Calculated properties

SevenNet-0 (machine-learned potential) predicts that Mn3Ge in P63/mmc has a cell volume (Z = 2) of 96.76 Å³.

r2SCAN+rVV10 gives the palladium mercury telluride Pd3Hg5Te in #119 a cell volume (18 atoms) of 397.1 Å³.

DFT-PBEsol gives CSi5 in #164 a cell volume (Z = 2) of 212.7 Å³.

SCAN gives Ti2MoCu intermetallic in #123 a cell volume (Z = 1) of 59.90 Å³.

r2SCAN+U predicts that the lead iron indium oxide PbFeIn2O6 in #146 has a cell volume (hexagonal axes) of 384.6 Å³, a number of atoms in the cell of 30 and a volume per atom of 12.82 Å³.

PET-OMat-S (machine-learned potential) predicts that ordered Ge2.5Si2.5C in #8 has a cell volume (24 atoms) of 428.6 Å³.

r2SCAN+SOC predicts that Sr4Al3Ga3 in Amm2 has a cell volume (20 atoms) of 582.7 Å³.

r2SCAN+U gives the titanium oxide Ti4O5 in #87 a cell volume (Z = 2) of 190.1 Å³ and a volume per atom of 10.56 Å³.

r2SCAN+rVV10 gives YPd2Sn intermetallic in #225 a cell volume of 303.7 Å³, a number of formula units Z of 4 and a volume per atom of 18.98 Å³.

DFT-PBEsol predicts that the barium cadmium oxide Ba3CdO4 in #65 has a cell volume of 303.5 Å³ and a number of formula units Z of 2.

SevenNet-l3i5 (machine-learned potential) gives ordered Hf0.8Ti0.2C in #166 a cell volume (hexagonal axes, 30 atoms) of 362.9 Å³.

r2SCAN+D3(BJ) gives half-Heusler BiCuMg in #216 a cell volume (12 atoms) of 251.2 Å³ and a volume per atom of 20.93 Å³.

vdW-DF-cx gives thallous sulfide in #160 a cell volume (hexagonal axes, Z = 3) of 269.6 Å³.

DFT-PBEsol predicts that the titanium tin oxide Ti3SnO8 in #12 has a cell volume (24 atoms) of 259.8 Å³.

DFT-PBEsol gives the magnesium zinc sulfide MgZnS2 in #141 a cell volume of 265.5 Å³ and a number of formula units Z of 4.

r2SCAN+U predicts that Ba3U2NpO9 in P-3m1 has a cell volume (15 atoms) of 265.9 Å³.

DFT-PBEsol predicts that IrPt2Cu2 intermetallic in #11 has a cell volume (20 atoms) of 271.6 Å³.

DFT-r2SCAN predicts that ruthenium(VIII) oxide in #15 has a cell volume (20 atoms) of 312.8 Å³ and a volume per atom of 15.64 Å³.

DFT (LDA) gives LiRhIn2 intermetallic in #225 a cell volume of 254.8 Å³ and a number of atoms in the cell of 16.

SevenNet-l3i5 (machine-learned potential) gives the barium gold germanide BaAu2Ge in #194 a cell volume of 212.7 Å³ and a number of formula units Z of 2.

DFT-HSE06 predicts that tantalum digermanide in #139 has a cell volume (Z = 2) of 96.15 Å³ and a volume per atom of 16.02 Å³.

rVV10 gives C6H17SbN2O5 in #2 a cell volume (Z = 2) of 537.0 Å³.

DFT (LDA) predicts that ScB2P3 in Cmcm has a cell volume of 323.0 Å³ and a number of formula units Z of 4.

PET-OMat-S (machine-learned potential) predicts that RuCrIr6 in P4/mmm (remark: not the ground state) has a cell volume (8 atoms) of 113.0 Å³ and a volume per atom of 14.12 Å³.